DFT results

Er2PdAl3 [P63/mmc]
functional: DFT (r2SCAN)
density: 7.60 g/cm³
energy above competing phases: 25 meV/atom
states at Fermi level: 0.59 per eV per atom

InMo3Se3 [#176]
functional: HSE06 with spin–orbit coupling
undoped Seebeck coefficient with scattering by density of states (600 K): -4 μV/K
undoped Seebeck coefficient with scattering by density of states (900 K): -2 μV/K

α-GaN, complex formed by a substitutional scandium impurity at the gallium site and a substitutional scandium impurity at the gallium site
functional: DFT (r2SCAN)
lowest energy found relative to the nearest pair (charge 0, 4.5 Å apart): 0.01 eV

a-Al-Si-Li-O (cation ratio Al:Si:Li = 59:24:17)
functional: r2SCAN+rVV10
remark: a learned potential made the glass
density: 2.74 g/cm³

Y3Ni2In3 [#189]
functional: DFT (r2SCAN)
field gradient Vzz (In): -11.1 ×10²¹ V/m²
field gradient's asymmetry (In): 0.42
quadrupole coupling size (In): 208 MHz
highest NQR line (In): 34.2 MHz

rock-salt ZrS [Fm-3m]
functional: DFT (r2SCAN)
mean Fermi velocity: 8.084 10⁵ m/s
energy relative to the P4/nmm structure: 103.8 meV/atom

Ca4(CN2)N2 [#62], copper interstitial defect
functional: r2SCAN with HSE06 band edges
remark: further charges may be stable
unpaired electrons (charge +3): 0.00
unpaired electrons (charge +2): 1
unpaired electrons (charge +1): 0.00
unpaired electrons (charge -1): 0.00
unpaired electrons (charge -3): 0.00

NiAs-type AlP [#194], neutral phosphorus on the aluminum site, 72-atom cell, P-rich growth conditions
functional: hybrid DFT (HSE06)
remark: doubtful: it includes the strain energy of another functional's geometry
formation energy: 0.87 eV

Ba8NiAu2 [#12]
functional: r2SCAN+rVV10
energy above hull: 52 meV/atom
cohesive energy: 3.00 eV/atom
density: 4.75 g/cm³
formation energy with spin-orbit coupling: -0.236 eV/atom

VRhAl5 [#123]
functional: DFT (r2SCAN)
interband ε2 (0.5 eV): 30
interband ε2 (0.75 eV): 27
interband ε2 (1 eV): 18
interband ε2 (1.25 eV): 18
interband ε2 (1.5 eV): 18
interband ε2 (2 eV): 17

Bi4Ti3O12 [#9], conduction electrons
functional: r2SCAN with spin–orbit coupling
Seebeck coefficient at 300 K (doping 1e+18 per cm³): -503 μV/K
Seebeck coefficient at 300 K (doping 1e+19 per cm³): -305 μV/K
Seebeck coefficient at 300 K (doping 1e+20 per cm³): -109 μV/K
Seebeck coefficient at 300 K (doping 1e+21 per cm³): -38 μV/K

BaMnP2S8 [#147], at T = 600 K
functional: DFT (r2SCAN)
cubic forces at classical thermal displacements percent of harmonic: 26
four phonon percent of heat carrying phonons scattering: 17
tunnelling percent of conductivity: 38

Mn2TeO6 [#57]
functional: r2SCAN+U
electrons per atom (filled shells, O 2p): 5.0
band centre from the valence band top (filled shells, O 2p): -4.08 eV

InAlP2 [R3m], +3% biaxial strain in the (11-20) plane
functional: DFT (PBEsol)
lowest optical phonon at the zone centre (negative if imaginary): 48.63 cm⁻¹

Sr3La2Sb4 [#4]
functional: DFT (r2SCAN)
density: 5.35 g/cm³
energy above competing phases: 34 meV/atom
cohesive energy: 3.97 eV/atom

PdFeCl4 [I-4], spins parallel
functional: WC
net magnetic moment: 0.67 μB/atom